Within r2SCAN, Dy5Ni2Sb (I4/mcm) is found to have a states at the Fermi level per eV per atom of its element (Dy 5d) of 0.84, a states at the Fermi level per eV per atom of its element (Ni 3d) of 0.35, a states at the Fermi level per eV per atom of its element (Sb 5s) of 0.025 and a states at the Fermi level per eV per atom of its element (Sb 5p) of 0.13.
Within r2SCAN, Cu3Ag (P4/nmm, #129) is found to have a states at the Fermi level per eV per atom of its element (Cu 3d) of 0.098 and a states at the Fermi level per eV per atom of its element (Ag 4d) of 0.043.